Ba3GeO5 in I4/mcm, O vacancy, site 4c at 0 0 0 by DD-RSH-CAM (remark: further charges may be stable; The perfect crystal gains by a distortion that a defect or a carrier set off in another calculation, so it is probably unstable at 0 K, and these numbers are for the undistorted form) -> (+2/+1) CTL above the VBM 3.69 eV, (+2/+1) CTL below the CBM 2.31 eV, (+1/0) CTL above the VBM 4.91 eV, (+1/0) CTL below the CBM 1.09 eV
Ba₂FO₃Sc in P4/nmm, No. 129 by r2SCAN meta-GGA -> per-atom electron population of the occupied Ba(5p) states 5.9, centroid of the occupied Ba 5p PDOS (E_VBM = 0) -10.81 eV, per-atom electron population of the occupied Sc(3d) states 1.3, centroid of the occupied Sc 3d PDOS (E_VBM = 0) -1.82 eV, per-atom electron population of the occupied O(2p) states 5.2, centroid of the occupied O 2p PDOS (E_VBM = 0) -1.27 eV
SrSiO3 in R-3c by r2SCAN shifted to the HSE06 gap -> refractive index n (λ → ∞) 1.62, electronic part of the relative permittivity (ε_el) 2.63, n(589 nm) 1.63, birefringence in the long-wavelength limit 0.014, Δn(589 nm) 0.015, Abbe number (ν_d) 67; vs expt.: SrSiO3 (monoclinic): refractive index = 1.599 (at 589 nm, smaller of two listed indices)
BiClI₂Zn₃ in Pm, No. 6 by r2SCAN meta-GGA -> lowest zone-center optical phonon frequency (negative if imaginary) -48.80 1/cm